Simulation summary

- amorphous La0.6Si0.4O1.03N0.44 on 4H-SiC: r2SCAN with hybrid band edges (remark: a learned potential made the glass; this method failed a lab check: barrier for electrons) CBO (La0.6Si0.4O1.03N0.44 relative to 4H-SiC) 0.777 eV
- Si(111)–Ni3Ge interface: r2SCAN with HSE06 band edges φBn 0.598 eV, φBp 0.521 eV
- Si(001)–CoSi2 interface, with Pt segregated at the interface: r2SCAN with HSE06 band edges (remark: this method failed its lab check) φBn 0.60 eV, φBp 0.52 eV
- Hf(0001) on a NaF(110) (rock salt structure) substrate: r2SCAN+rVV10 with HSE06 band edges φBn 1.64 eV
- tetragonal Zr2Ni(211) contact on rhombohedral KHoS2(0001): r2SCAN+rVV10 with HSE06 band edges (remark: this method failed a lab check: a barrier's change between two metals on one substrate; 4f levels left out) φBn 2.88 eV, φBp 0.296 eV
- hexagonal NbSe2(0001) contact on SiC(110) [F-43m]: r2SCAN+rVV10 with HSE06 band edges (remark: this method failed a lab check: a barrier's change between two metals on one substrate) φBn 1.01 eV, φBp 1.22 eV
- BP(110)–Cu interface: r2SCAN with HSE06 band edges (remark: this method failed a lab check: a barrier's change between two contacts on one III–V crystal; this method failed a lab check: a barrier's change between two nitrides or other such compounds on Si or Ge) φBn 1.26 eV, φBp 0.685 eV
- hexagonal TaSi2(10-10) contact on cubic CaO(100), coincidence cell 2: r2SCAN+rVV10 with HSE06 band edges (remark: this method failed a lab check: a barrier's change between two metals on one substrate) φBn 1.75 eV, φBp 3.57 eV
- TaPt3 on InGaAs2(001): r2SCAN with HSE06 band edges (remark: this method failed its lab check) φBn -0.02 eV, φBp 0.54 eV
- cubic Pt(100) contact on orthorhombic PbBi2S4(001): r2SCAN+rVV10 with HSE06 band edges (remark: this method failed a lab check: a barrier's change between two metals on one substrate) φBn 0.0350 eV, φBp 1.25 eV
- 3C-SiC(001)–AuGa interface: r2SCAN with HSE06 band edges (remark: this method failed its lab check) φBn 0.33 eV, φBp 1.89 eV
- cubic Pt(100) contact on orthorhombic SrZrO3(101): r2SCAN+rVV10 with HSE06 band edges (remark: this method failed a lab check: a barrier's change between two metals on one substrate) φBn 2.66 eV, φBp 2.65 eV